First-principles data

According to PBE0, orthorhombic potassium gallium tin selenide KGaSnSe4 [I222] has a cell volume per atom of 32.9 Å³/atom.
At the HSE level, tetragonal copper gold aluminum selenide CuAuAl2Se4 [I-4] (1 GPa) shows a cell volume per atom of 22.7 Å³/atom.
According to r²SCAN, LiYTi2O6 [Pmc21] has a cell volume per atom of 10.8 Å³/atom.
According to HSE06+SOC, holes in AuInS2 [P63/mmc] has an absolute Seebeck coefficient S(T = 300 K) at doping level N = 1e+18 cm⁻³ of 659 uV/K, an absolute Seebeck coefficient S(T = 300 K) at doping level N = 1e+19 cm⁻³ of 461 uV/K, an absolute Seebeck coefficient S(T = 300 K) at doping level N = 1e+20 cm⁻³ of 263 uV/K and an absolute Seebeck coefficient S(T = 300 K) at doping level N = 1e+21 cm⁻³ of 79 uV/K.
According to HSE, orthorhombic calcium zirconium oxide Ca2ZrO4 [Pbca] has a calculated minimum direct band gap of 5.66 eV.
According to r²SCAN, the V–Ge(110) interface has an energy per unit interface area of 0.17 J/m².
According to r²SCAN, monoclinic cobalt gold selenide CoAuSe4 [P2/m] has a cell volume per atom of 20.9 Å³/atom.
At the r2SCAN shifted to the HSE06 gap level, Ca2Ag5F12 [P-1] shows a zero-frequency electronic refractive index of 2.00, a clamped-ion dielectric permittivity ε(∞) of 4.02, a refractive index at a wavelength of 589 nm of 1.94, a long-wavelength birefringence of 0.558, a 589 nm birefringence of 0.228 and a direct-transition absorption onset at α = 1 × 10⁴ cm⁻¹ of 1.81 eV.
According to r²SCAN, tetragonal iron nickel antimonide Fe4Ni15Sb [P4/mmm] has an EFG tensor eigenvalue V_zz for Sb of 6.68 ×10²¹ V/m², an asymmetry parameter of the electric field gradient at Sb of 0.00, a magnitude of the Sb quadrupole coupling constant of 87.7 MHz and a highest-frequency Sb NQR line of 26.3 MHz.
According to r2SCAN with HSE06 band edges, interstitial O in BaAs2O6 [C2/c] (in the growth that favours it most) has a defect formation energy at mid-gap of 3.10 eV.
At the r²SCAN level, monoclinic Cd2Ge2As3P [C2] shows an orientationally averaged effective hole mass (harmonic average) of 0.069 m_0, a median optical transition energy of 3.380 eV and an energy of mixing ΔE_mix (reference states: CdGeP2 and CdGeAs2, both in space group I-42d) of 2.655 meV atom⁻¹.
At the r²SCAN level, Ta2VRu [Fm-3m] shows a net magnetization of 0.20 μ_B/atom.
At the HSE level, tetragonal La2MgN2I2 [I4/mmm] shows a calculated VBM–CBM gap of 1.33 eV.
At the r²SCAN level, monoclinic palladium gold tin antimonide PdAu2Sn2Sb2 [C2/m] shows a 44 component of the elastic stiffness tensor in Voigt notation of 27.7 GPa, a 55 component of the elastic stiffness tensor in Voigt notation of 33.6 GPa, a 66 component of the elastic stiffness tensor in Voigt notation of 28.6 GPa, a 15 component of the elastic stiffness tensor in Voigt notation of -11.0 GPa, a 25 component of the elastic stiffness tensor in Voigt notation of -2.9 GPa and a 35 component of the elastic stiffness tensor in Voigt notation of -2.7 GPa.
At the r²SCAN level, rhombohedral intermetallic Zr3Cu2Al7 [R-3m] shows a NN Cu–Al separation of 2.47 angstrom, a distance between nearest aluminum atoms of 2.60 angstrom, a NN Zr–Cu separation of 3.05 angstrom and a NN Zr–Al separation of 3.06 angstrom.
According to SevenNet-0 (machine-learned potential), tetragonal intermetallic TiRu2Ni3Al4 [P4mm] has a formation enthalpy of -0.73 eV atom⁻¹.
At the r2SCAN+rVV10 level, GaN(10-10) (P63mc) deposited on ZrO2(111) (Fm-3m) shows a work of separation W_sep of 1.59 J/m², a smallest cross-interface atomic separation of 1.93 angstrom and an interface dipole (ID) of 0.266 eV.
According to r²SCAN, MgCO3 [P321] has a main Raman peak position of 1104 1/cm, a % of total integrated Raman intensity in the dominant peak of 52, a Raman scattering efficiency of the most intense mode of 35 ×10⁻⁹ per cm per sr, a Raman scattering efficiency integrated over the whole spectrum of 68 ×10⁻⁹ per cm per sr and an average high-frequency dielectric constant ε_∞ of 2.65.
According to r2SCAN+U, Ga2VO4 [Imma] has a G-modulus of 83.4 GPa, a modulus of elasticity of 220 GPa, a Poisson's ratio (μ) of 0.32, a theoretical density of 5.78 g/cm^3, a bulk modulus (K) of 198 GPa and a universal anisotropy of 0.17.
At the vdW-DF-cx level, trigonal intermetallic Mg2Y3Sn [P-3m1] shows an electronic DOS in a window of about ±0.2 eV centered on the Fermi energy of 0.740 states/eV per atom.
According to r²SCAN, an isolated Pd solute atom in tetragonal intermetallic ErCu4Al8 [I4/mmm] (remark: it replaces Cu; with a chemical potential of -0.63 eV for the replaced atom) has a ΔH_sol (elemental solute reference) of -2.21 eV.
According to r2SCAN+rVV10, monoclinic RuSe2Br6 [C2/m] has an average electron effective mass of 1.20 m_0.
According to r²SCAN, rhombohedral CsClF2 [R-3m] has a compression modulus of 21 GPa.
At the HSE level, rhombohedral strontium iron rhodium oxide Sr2FeRhO6 [R-3] shows a largest sphere-integrated Fe moment magnitude of 3.97 μ_B, a largest sphere-integrated Rh moment magnitude of 1.09 μ_B and a largest sphere-integrated O moment magnitude of 0.23 μ_B.
According to r2SCAN with hybrid band edges, a-Hf0.9Al0.1O1.95 on a Si substrate (remark: a learned potential made the glass; this method failed its lab check) has a conduction band discontinuity (Hf0.9Al0.1O1.95 minus Si) of 1.176 eV and a valence band discontinuity (barrier for holes from Si into Hf0.9Al0.1O1.95) of 3.774 eV.
According to GGA-PBEsol, tetragonal intermetallic W4Ni [I4/m] has an electronic DOS in a window of about ±0.4 eV centered on the Fermi energy of 0.961 states/eV per atom.
At the GGA-PBEsol level, SrMgHfPt2 [I-4m2] shows a formation enthalpy of -0.77 eV atom⁻¹.
At the r2SCAN with HSE06 band edges level, Zr incorporated on the Lu sublattice (Zr(Lu)) in zircon-type lutetium orthovanadate [I41/amd] (remark: further charges may be stable) shows a PL FWHM (300 K, hole capture, initial charge 0) of 0.66 eV.
At the r2SCAN+rVV10 level, monoclinic C12H14N2O4S [Pc] shows an EFG tensor eigenvalue V_zz for S of 20.9 ×10²¹ V/m², an asymmetry parameter of the electric field gradient at S of 0.63, a magnitude of the S quadrupole coupling constant of 35.2 MHz and a highest-frequency S NQR line of 18.7 MHz.
At the r²SCAN level, a dilute Fe solute in Ti6Ni16Si7 [Fm-3m] (remark: it replaces Ti) shows a heat of solution ΔH_sol at the solubility limit of 0.39 eV, a ΔV of -2.1 Å³ per solute atom and a solute magnetic moment of 3.3 μ_B.
At the r2SCAN with HSE06 band edges level, F incorporated on the O sublattice (FO) in triclinic silver dimolybdate (2i position, fractional coordinates 0.17, 0.05, 0.67) (remark: further charges may be stable) shows a zero-phonon line energy E_ZPL for capture of a hole by the defect with charge 0 of 2.10 eV, a Franck-Condon shift d_FC for capture of a hole by a center of charge 0 of 0.69 eV, a mean phonon energy ħω for hole capture at q = 0 of 68 meV, a lower-bound Huang-Rhys factor for capture of a hole by the defect with charge 0 of 10.1, a classical hole capture barrier from the configuration coordinate diagram (initial charge 0) of 0.72 eV and an emission peak energy for radiative hole capture in charge state 0 of 1.41 eV.
According to r2SCAN+D4, hexagonal SrCaNCl [P63mc] has a lowest zone-center optical phonon frequency (negative if imaginary) of 52.01 1/cm, an average high-frequency dielectric constant of 4.302, a n_∞ (orientational average) of 2.074 and an optical birefringence (extraordinary minus ordinary) of -0.092.